Calculated properties

Task: estimate the CHGNet 0.3.0 (machine-learned potential) result for B2 MnRh.
Answer: cell volume V (2 atoms) 28.03 Å³ and volume per atom 14.02 Å³

Q: What does HSE12 give for Ba₂PtO₄ in Pbam?
A: The cell volume V is 222.8 Å³, the number of formula units Z is 2 and the volume per atom is 15.91 Å³.

Task: estimate the r²SCAN result for MoPd₃ in P6₃/mmc.
Answer: cell volume V 118.9 Å³, number of atoms in the cell 8 and volume per atom 14.86 Å³

Task: estimate the LDA result for orthorhombic tungsten phosphide.
Answer: cell volume V (Z = 4) 112.6 Å³

Q: What does MS-B86bl give for SrMgO2 in P4/mmm?
A: The cell volume V (4 atoms) is 57.72 Å³.

Task: estimate the r²SCAN result for CsMnHfS₃ in Cmcm.
Answer: cell volume V 592.3 Å³ and number of formula units Z 4

Task: estimate the rev-vdW-DF2 result for HgPSe₂S in P-1.
Answer: cell volume V (Z = 2) 251.7 Å³

Q: What does Stillinger-Weber (force field) give for HgZn₂Te₃ in Imm2?
A: The cell volume V is 360.7 Å³ and the number of atoms in the cell is 12.